* CrFe2AlB4 (Pmmm), Zn substituting for Al, 1 in 4: PBEsol substitutional energy 0.59 eV
* YSi3 (No. 139): r²SCAN rigidity modulus 54 GPa, E 136 GPa
* In5Ga2As7 (I-4m2): AK13 hole eff. mass (directional harmonic avg.) 0.123 m_0
* CsCo2SbBr8 (No. 148): r2SCAN+U+rVV10 energy above the convex hull 66 meV atom⁻¹, density ρ 4.41 g/cm3, heat of formation with spin-orbit effects included -0.867 eV/atom
* Sr3B2S6 (C2/c), F on S's site, site 8f at 0.22 0.31 0.78: r2SCAN with HSE06 band edges ZPL (h⁺ capture at q = 0) 2.40 eV, lattice relaxation energy for hole capture by the 0 charge state 1.51 eV, PL peak position for radiative hole capture by the 0 charge state 0.89 eV, full width at half maximum of the emission band at 300 K for hole capture at charge 0 0.78 eV
* Ba8In3Ga2 (No. 65): r²SCAN V/N 44.7 Å³/atom
* ordered TlOBr0.5Cl0.5 (No. 25): r2SCAN+rVV10 hole eff. mass (a direction) 1.0 m_0, hole eff. mass (b direction) 2.1 m_0, hole effective mass along the c axis 26 m_0
* Nb5In2 (No. 12): r²SCAN Bader partial charge averaged over Nb sites 0.24 e, Bader partial charge averaged over In sites -0.60 e
* amorphous 61Bi2O3·32Al2O3·7Ta2O5: r2SCAN+rVV10 (remark: a learned potential made the glass; this method failed its lab check; its conductivities tend to be low) harmonic Allen-Feldman heat conductivity at 300 K 0.550 W m-1 K-1, thermal diffusivity at 300 K 0.266 mm²/s
* SrCa2Se3 (No. 164), lattice fixed to that of SrCa2S3: r²SCAN calculated direct band gap 3.117 eV
* C14H12CdN4O5S2 (No. 15): r2SCAN+rVV10 ratio of bulk modulus to shear modulus 2.83, longitudinal elastic wave velocity (vl) 3.74 km/s, shear wave velocity 1.84 km/s, average elastic wave velocity vm 2.06 km/s, T_Debye 274 K, κL,min 0.82 W m-1 K-1
* Ti3Co2Si3 (No. 63), under uniaxial strain of +2.4% in the [010] direction: PET-OMat-S (machine-learned potential) V/N 13.7 Å³/atom
* Zn2GeTe4 (No. 121), electrons as charge carriers: HSE06 with spin–orbit coupling max. power factor/τ (T = 300 K) 4.7 ×10¹⁰ W/(m K² s), max. power factor/τ (T = 600 K) 16 ×10¹⁰ W/(m K² s), max. power factor/τ (T = 900 K) 29 ×10¹⁰ W/(m K² s)
* Ca3RhC4 (C2/m), (001) surface: PET-MAD MLIP molecular adsorption energy of H2O (MLIP-relaxed structures) -1.17 eV
* ordered Hg0.5Cd0.5S (No. 122): r2SCAN+rVV10 formation energy -0.49 eV/atom
* Rb2SnO3 (No. 63): HSE06 magnetic moment 0.00 Bohr magnetons per atom